Computed values

Within DFT-HSE06, Na2GaMoF8 (#65) is found to have a highest Mo on-site moment magnitude within atom-centered spheres of 1.69 μ_B.
An interstitial B atom in Al50N50 glass (site-to-site average) was studied in DFT-HSE06 (remark: this method failed its lab check in oxides; a learned potential made the glass), where its (+3/+2) charge transition level above the VBM equals 2.09 eV, its (+3/+2) charge transition level below the CBM equals 1.42 eV, its (+2/+1) charge transition level above the VBM equals 1.72 eV, its (+2/+1) charge transition level below the CBM equals 1.79 eV, its (+3/+1) charge transition level above the VBM equals 1.91 eV and its (+3/+1) charge transition level below the CBM equals 1.61 eV.
Sr2AuAs (#225) was studied in r²SCAN+rVV10, where its mean Bader atomic volume of strontium equals 19.1 Å^3, its mean Bader atomic volume of gold equals 33.5 Å^3 and its mean Bader atomic volume of arsenic equals 36.4 Å^3.
Within DFT-r2SCAN, Y2ScCu4Ge4 (Immm) is found to have a V/N of 17 A^3/atom.
ZrTiPd2Si2 (R3m) was studied in DFT (LDA), where its hole effective mass (harmonic mean over directions) equals 0.785 m_0.
Within r²SCAN+rVV10, C6H6CdN4O4 (#2) is found to have an elastic shear modulus of 6.3 GPa, a Young's modulus of 17.0 GPa, a Poisson's coefficient ν of 0.35, a crystal density of 2.34 g cm⁻³, an incompressibility K of 16.3 GPa and a universal anisotropy of 10.
Within DFT-HSE06, C12H16CdN2O10 (#2) is found to have a computed energy gap of 4.0 eV.
SrLa2In9 (#123) was studied in DFT-r2SCAN, where its La 5d electron count per atom (filled states) equals 2.5, its La 5d-band center vs. E_F (occupied states) equals -2.08 eV, its La 4f electron count per atom (filled states) equals 0.1, its La 4f-band center vs. E_F (occupied states) equals -1.19 eV, its In 5s electron count per atom (filled states) equals 1.2 and its In 5s-band center vs. E_F (occupied states) equals -5.06 eV.
Within DFT-r2SCAN, Tl2PdF6 (#164) is found to have a CBM effective mass of 5.20 m_0.
Al5Sb3Te3 (#25) was studied in DFT-r2SCAN, where its r2SCAN-BTE phonon thermal conductivity at 300 K, maximised over all directions equals 13.46 W/mK.
Pt5Ge (#12) was studied in MACE-MPA-0 (machine-learned potential), where its heat of formation equals -0.2 eV atom⁻¹.
CaLaZn4 (#44) was studied in DFT-r2SCAN, where its width of the energy range where the principal components of Re ε differ in sign equals 0.00 eV and its average interband dielectric loss factor ε″ over the 800–2500 nm band equals 44.
Fr2KAl3F12 (#166) was studied in DFT-r2SCAN, where its electron density-of-states effective mass equals 0.46 m_0, its effective density of states at the conduction band edge at 300 K equals 7.7e+18 per cm³, its E_CB2 − E_CB1 equals 2.35 eV, its m_h* equals 15 m_0, its m*_DOS,h equals 20 m_0 and its N_V (300 K) equals 2.3e+21 per cm³.
CeFeCl6 (#12) was studied in r²SCAN+U+rVV10, where its heat of formation equals -1.8 eV atom⁻¹.
Within EAM (force field), Al3Mo5 (#44) (remark: doubtful: it relaxed to a cell whose proportions differ from the given one's by over 8%) is found to have an isotropic shear modulus μ (Hill approximation) of 60.30 GPa, an aggregate Young's modulus Y (VRH) of 160.0 GPa, an isotropic Poisson ratio (VRH) of 0.327, a longitudinal wave velocity of the polycrystalline aggregate of 5.729 km s⁻¹, a transverse sound velocity v_t of the polycrystalline aggregate of 2.905 km s⁻¹ and a Debye temperature from elastic constants of 382.4 K.
Within rVV10, BiSb3P4S4 (#1) is found to have a wavenumber of the lowest-lying optical phonon at the Brillouin zone centre (negative if imaginary) of 34.81 cm⁻¹.